Simulation summary

According to MACE-MPA-0 (machine-learned potential), Cu2ZnSnS3Se (Cc) has a bulk modulus K of 56 GPa.
According to r2SCAN, Ra2ZnMoO6 (Fm-3m) has an E_form of -2.50 eV atom⁻¹.
According to PBE0, Sc4Ga2O9 (Cmc21) has a cell volume per atom of 11.2 Å³ per atom.
According to r2SCAN, FePt2Cu (R-3m) has a net magnetization of 0.90 μB/atom.
At the r²SCAN+rVV10 level, C4H4O4Pb (P21/c) shows a K/G of 2.37, a longitudinal speed of sound of 3.10 km s⁻¹, a transverse wave speed cT of 1.61 km s⁻¹, an average sound speed v_avg of 1.80 km s⁻¹, a Debye temperature (ΘD) of 246 K and a minimum lattice thermal conductivity κ_min of 0.74 W m⁻¹ K⁻¹.
At the r2SCAN level, Mg2CdZn2S5 (I-4m2) shows an average Mg Bader charge of 1.67 e, an average Cd Bader charge of 0.94 e, an average Zn Bader charge of 0.97 e and an average S Bader charge of -1.24 e.
According to LDA, BaSrYAsO6 (F-43m) has a calculated band-gap energy of 3.76 eV.
According to r2SCAN, an electron trapped by its own lattice distortion in Zn4B6O13 (I-43m) (remark: no self-trapped carrier was found) has a self-trapping energy of 0.00 eV.
According to r²SCAN+rVV10, Si0.61Al0.3Zr0.09OxNy glass (N/(N+O) = 0.51) (remark: a learned potential made the glass) has a material density of 3.216 g/cm³, a Young's modulus (Y) of 173.515 GPa, an avg. CN of cations of 4.275, a mean nearest-neighbour bond distance of 1.798 Å and a formation energy per atom of -2.069 eV atom⁻¹.
At the r²SCAN+rVV10 level, Rb2Tm2NpSe6 (C2/m) shows a largest local spin moment inside an atomic sphere, neglecting 4f moments of 3.05 Bohr magnetons.
According to r2SCAN, CaLaSi3 (Cmcm) has a resistivity × MFP, worst axis of 40.0 ×10⁻¹⁶ Ω m².
According to r²SCAN+U, a neutral O-site vacancy (v_O) in vanadium dioxide(A) (P4/ncc) (16g position, fractional coordinates 0.09, 0.09, 0.38, O-rich chemical potential) has a change in total magnetization of 2 Bohr magnetons.